DFT results

[PBEsol+DMFT] NiAuSn4 [P4/mmm]: γel = 6.150 mJ/(mol K²)
[PBEsol+DMFT] Au₃RhV₄ [I4/mmm], on the lattice of Ta4RhAu3: γel = 60.440 mJ/(mol K²)